{"compound": "1T-VS₂", "space_group": "P3̄m1", "method": "r2SCAN + SOC", "local orbital moment on V for spin quantisation along the c axis [μ_B]": -0.013, "orbital magnetic moment of vanadium with spins along the a axis [μ_B]": -0.019}
{"compound": "ScFe2In", "space_group": "Pmma", "method": "r2SCAN + SOC", "local orbital moment on Sc for spin quantisation along the c axis [μ_B]": -0.003, "orbital magnetic moment of scandium with spins along the a axis [μ_B]": -0.001}
{"compound": "Fe4Co4Ni5", "space_group": "I4/m", "method": "r2SCAN + SOC", "local orbital moment on Co for spin quantisation along the c axis [μ_B]": 0.068, "orbital magnetic moment of cobalt with spins along the a axis [μ_B]": 0.068}
{"compound": "V₂MoRh", "space_group": "Cmcm", "method": "r2SCAN + SOC", "m_orb(V) for M ∥ b [μ_B]": -0.004, "m_orb(Rh) for M ∥ b [μ_B]": -0.006, "orbital magnetic moment of vanadium with spins along the a axis [μ_B]": -0.002, "orbital magnetic moment of rhodium with spins along the a axis [μ_B]": 0.000}
{"compound": "Fe₂NiPt₃", "space_group": "P4/mmm", "method": "r2SCAN + SOC", "local orbital moment on Ni for spin quantisation along the c axis [μ_B]": 0.080}
{"compound": "V₆CoSn", "space_group": "Pm3̄", "method": "r2SCAN + SOC", "local orbital moment on V for spin quantisation along the c axis [μ_B]": -0.005, "local orbital moment on Co for spin quantisation along the c axis [μ_B]": 0.052, "m_orb(V) for M ∥ b [μ_B]": -0.007, "m_orb(Co) for M ∥ b [μ_B]": 0.051}
{"compound": "V₂CoRh", "space_group": "P4/mmm", "method": "r2SCAN + SOC", "local orbital moment on Co for spin quantisation along the c axis [μ_B]": 0.043, "local orbital moment on Rh for spin quantisation along the c axis [μ_B]": 0.011, "orbital magnetic moment of cobalt with spins along the a axis [μ_B]": 0.045, "orbital magnetic moment of rhodium with spins along the a axis [μ_B]": 0.006}
{"compound": "LuCrPoO₆", "space_group": "P3̄1c", "method": "r2SCAN + SOC", "orbital magnetic moment of chromium with spins along [120] [μ_B]": -0.032}
{"compound": "Fe6Co", "space_group": "R-3", "method": "r2SCAN + SOC", "local orbital moment on Co for spin quantisation along the c axis [μ_B]": 0.063, "orbital magnetic moment of cobalt with spins along the a axis [μ_B]": 0.069}
{"compound": "C₁₈H₁₆MnN₅O₄", "space_group": "P1̄", "method": "r2SCAN + SOC", "local orbital moment on Mn with [−0.93 1 −0.13] as the spin quantisation axis [μ_B]": -0.019}
{"compound": "VCo₈", "space_group": "I4/mmm", "method": "r2SCAN + SOC", "local orbital moment on V for spin quantisation along the c axis [μ_B]": -0.023, "orbital magnetic moment of vanadium with spins along the a axis [μ_B]": -0.020}
{"compound": "WFeRu2", "space_group": "P4/mmm", "method": "r2SCAN + SOC", "local orbital moment on Fe for spin quantisation along the c axis [μ_B]": 0.060, "orbital magnetic moment of iron with spins along the a axis [μ_B]": 0.055}
{"compound": "Y₃Co₂", "space_group": "Cmmm", "method": "r2SCAN + SOC", "local orbital moment on Co for spin quantisation along the c axis [μ_B]": 0.057, "orbital magnetic moment of cobalt with spins along the a axis [μ_B]": 0.058}
{"compound": "Sc₃CoPd₂", "space_group": "P4/mmm", "method": "r2SCAN + SOC", "local orbital moment on Co for spin quantisation along the c axis [μ_B]": 0.044, "local orbital moment on Pd for spin quantisation along the c axis [μ_B]": 0.001, "orbital magnetic moment of cobalt with spins along the a axis [μ_B]": 0.048, "orbital magnetic moment of palladium with spins along the a axis [μ_B]": 0.005}
{"compound": "VCo₂Ga₃", "space_group": "P4/mmm", "method": "r2SCAN + SOC", "local orbital moment on V for spin quantisation along the c axis [μ_B]": -0.020, "local orbital moment on Co for spin quantisation along the c axis [μ_B]": 0.037, "orbital magnetic moment of vanadium with spins along the a axis [μ_B]": -0.025}
{"compound": "V2Mn3CoGa2", "space_group": "R3m", "method": "r2SCAN + SOC", "local orbital moment on Co for spin quantisation along the c axis [μ_B]": 0.068, "orbital magnetic moment of cobalt with spins along the a axis [μ_B]": 0.083}